First-principles data

Compound & Space group & Functional & Result \\
\hline
Y2ScAlO6 & P4/mmm & PET-OMAD-S (machine-learned potential) & unit cell volume 112.4 Å³; number of atoms in the cell 10; volume per atom 11.24 Å³ \\
TaCoIr & Pmmm, #47 & GGA-PBEsol & unit cell volume 165.5 Å³; number of formula units Z 4 \\
Ga3PAsSb & P3m1 & MACE-MPA-0 (machine-learned potential) & unit cell volume (Z = 1) 148.0 Å³ \\
BiFe2TaO8 & Imm2, #44 & r²SCAN+U & unit cell volume 279.6 Å³; number of formula units Z 2 \\
TiHf2TaO8 & P2, #3 & MACE-MPA-0 (machine-learned potential) & unit cell volume (Z = 1) 160.7 Å³ \\
HfZrGeN & P-6m2, #187 & MACE-MPA-0 (machine-learned potential) & unit cell volume 125.0 Å³; number of formula units Z 2 \\
BaSnTi2O6 & P4/mmm, #123 & GGA-PBEsol & unit cell volume 122.1 Å³; number of atoms in the cell 10 \\
Ag2Pt3Cu3 & R-3m, #166 & r²SCAN & unit cell volume (hexagonal axes, Z = 3) 348.8 Å³; volume per atom 14.53 Å³ \\
Ti2Fe2Rh2GaAl & P-4m2 & r²SCAN+rVV10 & unit cell volume (8 atoms) 103.2 Å³ \\
Li2Mg3Pb2 & Ibam, #72 & r²SCAN & unit cell volume 646.2 Å³; number of atoms in the cell 28 \\
AgErS2 & R-3m, #166 & SevenNet-0 (machine-learned potential) & unit cell volume (hexagonal axes) 256.4 Å³; number of atoms in the cell 12 \\
SrLaNiRuO6 & Pc & r²SCAN & unit cell volume 241.8 Å³; number of atoms in the cell 20; volume per atom 12.09 Å³ \\